First-principles data

DFT (r2SCAN) predicts that tetragonal Sc5Rh4Al in No. 123 has an absorption cross section per unit volume of a small sphere in water from 400 to 700 nm of 20 μm²/μm³ and an absorption cross section per unit volume of a small sphere in water from 700 to 1350 nm of 5.9 μm²/μm³.